rhombohedral K5CuSb2 [R-3m], p-type carriers | r²SCAN with spin–orbit coupling (remark: The undoped crystal's own electrons and holes change the coefficient by 10 μV/K or more up to 10¹⁸ per cm³ at 900 K, and the second set's often at heavier doping and lower temperature too. Those values hang on the gap, and on giving electrons and holes the same relaxation time. r2SCAN usually makes a gap too narrow. HSE06 gives these bands a gap of 1.34 eV) | maximum S²σ/τ at room temperature 6.4 ×10¹⁰ W/(m K² s) | maximum S²σ/τ at 600 K 13 ×10¹⁰ W/(m K² s) | maximum S²σ/τ at 900 K 15 ×10¹⁰ W/(m K² s)
rhombohedral SiSb2Te4 [R3m], R3m order with 30% unlike pairs | r²SCAN+rVV10 | density ρ 6.097 g/cm³ | mean NN distance 2.957 Å | a 4.213 Å | c-axis length 83.13 Å
triclinic C24H12B2N4O4 [P-1] | r²SCAN+rVV10 shifted to the HSE06 gap | calculated onset energy in excess of the band gap E_g 0.05 eV | photon energy at which the direct absorption coefficient reaches 10 μm⁻¹ 2.00 eV | η_max of an ideal 0.5 μm thick solar cell (direct transitions only) 24.5 %
MgAl2GeN4 [I-42m] | r²SCANh | calculated E_gap 4.8 eV
tetragonal Ti2MoPd [P4/mmm] | PBEsol | density of states N(E) averaged over approximately E_F ± 0.2 eV 0.685 states/eV per atom | mean Fermi speed 3.264 10⁵ m/s | G_VRH 56.51 GPa | isotropic Young's modulus in the Voigt–Reuss–Hill (VRH) scheme 153.5 GPa | single-crystal elastic constant C11 282.7 GPa | single-crystal elastic constant C12 143.9 GPa
monoclinic Ra2Cu(OH)6 [P21/c] | r²SCAN | effective density of states at the valence band edge at room temperature 2.4e+20 cm⁻³ | splitting between the top valence band and the next same-spin band 0.00 eV | depth of the opposite-spin valence-band top below the VBM 0.78 eV
hexagonal Zn2Mn3O8 [P63mc], at 600 K | r²SCAN+U | phonon thermal conductivity along the a axis 7.6 W/m·K | LTC along the b-axis 7.6 W/m·K | lattice thermal conductivity along the c axis 4.0 W/m·K
foordite (tin niobate) | r²SCAN | Sn-site V_zz -19.8 ×10²¹ V/m² | EFG asymmetry parameter η at the Sn site 0.23 | Nb-site V_zz 5.74 ×10²¹ V/m² | EFG asymmetry parameter η at the Nb site 0.26 | absolute value of the nuclear quadrupole coupling constant of niobium 44.4 MHz | highest zero-field quadrupole resonance frequency of the Nb nuclei 7.36 MHz
tetragonal U2Co2In (110) surface [P4/mbm], terminated by 2 In over U and, on the other side, terminated by U over Co | r²SCAN | average surface formation energy 1.52 J m-2 | average isotropic surface stress (positive = tensile) 2.1 N/m
tetragonal Sc3AgAl2 [P4/mmm] | HSE06 | ΔE_f -0.4 eV atom⁻¹
LiRhO2(10-14) [R-3m]/NbFeSb(100) [F-43m] interface | r²SCAN+rVV10 | ideal work of separation 2.74 J m-2 | shortest interatomic distance across the interface 1.78 Å | interface dipole potential step ΔV 0.686 eV
rhombohedral TlScSeS [R3m] | r²SCAN+rVV10 | Se-site V_zz 4.39 ×10²¹ V/m² | EFG asymmetry parameter η at the Se site 0.00 | S-site V_zz 1.00 ×10²¹ V/m² | EFG asymmetry parameter η at the S site 0.00 | absolute value of the nuclear quadrupole coupling constant of sulfur 1.68 MHz | highest zero-field quadrupole resonance frequency of the S nuclei 0.839 MHz